| compound | symmetry | case | theory | remark | result |
|---|---|---|---|---|---|
| TiAl(110) [P4/mmm] on a SrTiO3(100) [Pm-3m] substrate | - | - | r2SCAN+rVV10 | - | shortest film–substrate distance 2.01 Å; interface dipole barrier 0.182 eV |
| MgZnSe2 | P-4m2 | +2.25% [100]/[001] shear strain | PET-MAD-S 1.6 (machine-learned potential) | - | E_strained − E_unstrained 1.399 meV/atom; stress in shear 0.754 GPa |
| ScHf4N5 | I4/m | dilute Al solute | r²SCAN | it replaces Hf; with a chemical potential of -2.08 eV for the replaced atom | impurity solution energy relative to its pure element 0.07 eV |
| CaIr6Ga12 | R-3m | - | r²SCAN | - | atomic volume 16.9 Å^3/atom |
| MgGa | C2/m | -0.8% [001] uniaxial strain | vdW-DF-cx | - | average DOS within approximately ±0.2 eV of the Fermi level 0.367 states/eV per atom; Fermi-surface average of vF 10.79 10⁵ m/s |
| VMoAs4 | Cm | - | r²SCAN | - | net spin moment 0.12 μ_B/atom |
| Si4GeSn3 | R3m | - | GGA-PBEsol | - | incompressibility 59 GPa |
| Ba3Hg2P4 | C2/m | - | r2SCAN+rVV10 | - | DOS at the Fermi level (SOC included) 0.08 per eV per atom |
| MgSnAsP | Cc | - | HSE | - | high-frequency dielectric constant ε∞ 8.48; optical index n 2.91; birefringence δ 0.102; optical reflectivity at photon energies below Eg 0.239; αel 17.7 Å³ per formula unit |
| RbZn4P2As | P4/mmm | - | r²SCAN | - | lowest zone-center optical phonon frequency (negative if imaginary) 45.31 cm⁻¹ |
| BaCe(AsO4)2 | P-3 | - | r²SCAN | - | EFG tensor eigenvalue Vzz for As -7.61 ×10²¹ V/m²; EFG asymmetry parameter η at the As site 0.00; magnitude of CQ(As) 57.3 MHz; frequency of the uppermost As NQR line 28.6 MHz |
| GeSc4Se7 | P-3m1 | - | r2SCAN+rVV10 | - | reciprocal of the direction-averaged inverse hole effective mass 0.619 m₀ |